Calculated properties

| crystal | symmetry | method | result |
|---|---|---|---|
| Ag2Ca2Ge | C2/c | r²SCAN | EFG Vzz (Ca) -0.93 ×10²¹ V/m²; asymmetry parameter of the electric field gradient at Ca 0.33; modulus of the calcium nuclear quadrupole coupling e²Qq/h 0.920 MHz; maximum calcium nuclear quadrupole resonance (NQR) frequency 0.195 MHz; EFG Vzz (Ag) 17.5 ×10²¹ V/m²; asymmetry parameter of the electric field gradient at Ag 0.27 |
| Al2Au4Zn | Pbam | r²SCAN | EFG Vzz (Zn) 5.74 ×10²¹ V/m²; asymmetry parameter of the electric field gradient at Zn 0.03; modulus of the zinc nuclear quadrupole coupling e²Qq/h 16.9 MHz; maximum zinc nuclear quadrupole resonance (NQR) frequency 5.08 MHz; EFG Vzz (Al) -0.66 ×10²¹ V/m²; asymmetry parameter of the electric field gradient at Al 0.86 |
| Ag7Ba2Ga2 | C2/m | r²SCAN | EFG Vzz (Ba) 14.2 ×10²¹ V/m²; asymmetry parameter of the electric field gradient at Ba 0.30; modulus of the barium nuclear quadrupole coupling e²Qq/h 80.9 MHz; maximum barium nuclear quadrupole resonance (NQR) frequency 41.1 MHz; EFG Vzz (Ga) -4.06 ×10²¹ V/m²; asymmetry parameter of the electric field gradient at Ga 0.52 |
| AlBaBi2 | P4/nmm | r2SCAN+rVV10 | EFG Vzz (Ba) 7.39 ×10²¹ V/m²; asymmetry parameter of the electric field gradient at Ba 0.00; modulus of the barium nuclear quadrupole coupling e²Qq/h 42.2 MHz; maximum barium nuclear quadrupole resonance (NQR) frequency 21.1 MHz; EFG Vzz (Al) -2.36 ×10²¹ V/m²; asymmetry parameter of the electric field gradient at Al 0.00 |
| CaCu2O14P4 | P-1 | r²SCAN | EFG Vzz (Ca) -5.11 ×10²¹ V/m²; asymmetry parameter of the electric field gradient at Ca 0.25; modulus of the calcium nuclear quadrupole coupling e²Qq/h 5.04 MHz; maximum calcium nuclear quadrupole resonance (NQR) frequency 1.07 MHz |
| Cl4LaRa | C2/c | r2SCAN+rVV10 | EFG Vzz (Ra) 15.2 ×10²¹ V/m²; asymmetry parameter of the electric field gradient at Ra 0.32; EFG Vzz (La) -7.87 ×10²¹ V/m²; asymmetry parameter of the electric field gradient at La 0.08; modulus of the lanthanum nuclear quadrupole coupling e²Qq/h 39.2 MHz; maximum lanthanum nuclear quadrupole resonance (NQR) frequency 8.40 MHz |
| Rb6NpO6 | R-3 | r2SCAN+U | EFG Vzz (Rb) -11.2 ×10²¹ V/m²; asymmetry parameter of the electric field gradient at Rb 0.75; modulus of the rubidium nuclear quadrupole coupling e²Qq/h 36.3 MHz; maximum rubidium nuclear quadrupole resonance (NQR) frequency 19.7 MHz; EFG Vzz (O) 3.18 ×10²¹ V/m²; asymmetry parameter of the electric field gradient at O 0.16 |
| perovskite copper(II) selenite | - | r²SCAN | EFG Vzz (Cu) -11.8 ×10²¹ V/m²; asymmetry parameter of the electric field gradient at Cu 0.05; modulus of the copper nuclear quadrupole coupling e²Qq/h 62.9 MHz; maximum copper nuclear quadrupole resonance (NQR) frequency 31.5 MHz; EFG Vzz (Se) -36.5 ×10²¹ V/m²; asymmetry parameter of the electric field gradient at Se 0.02 |
| FrGdZnSe3 | Cmcm | r2SCAN+rVV10 | EFG Vzz (Fr) 14.1 ×10²¹ V/m²; asymmetry parameter of the electric field gradient at Fr 0.56; EFG Vzz (Gd) 5.53 ×10²¹ V/m²; asymmetry parameter of the electric field gradient at Gd 0.30; modulus of the gadolinium nuclear quadrupole coupling e²Qq/h 170 MHz; maximum gadolinium nuclear quadrupole resonance (NQR) frequency 86.3 MHz |
| AlC2GeTi4 | P-6m2 | r²SCAN | EFG Vzz (Al) -4.46 ×10²¹ V/m²; asymmetry parameter of the electric field gradient at Al 0.00; modulus of the aluminum nuclear quadrupole coupling e²Qq/h 15.8 MHz; maximum aluminum nuclear quadrupole resonance (NQR) frequency 4.74 MHz; EFG Vzz (Ge) -22.1 ×10²¹ V/m²; asymmetry parameter of the electric field gradient at Ge 0.00 |
| CsLiFe2Cl6 | P1 | r2SCAN+U+rVV10 | EFG Vzz (Cs) -3.45 ×10²¹ V/m²; asymmetry parameter of the electric field gradient at Cs 0.82; modulus of the cesium nuclear quadrupole coupling e²Qq/h 0.286 MHz; maximum cesium nuclear quadrupole resonance (NQR) frequency 0.057 MHz; EFG Vzz (Li) -0.036 ×10²¹ V/m²; asymmetry parameter of the electric field gradient at Li 0.18 |
| CuSO4 | Pnma | r²SCAN | EFG Vzz (Cu) -18.9 ×10²¹ V/m²; asymmetry parameter of the electric field gradient at Cu 0.24; modulus of the copper nuclear quadrupole coupling e²Qq/h 100 MHz; maximum copper nuclear quadrupole resonance (NQR) frequency 50.7 MHz; EFG Vzz (S) -2.88 ×10²¹ V/m²; asymmetry parameter of the electric field gradient at S 0.38 |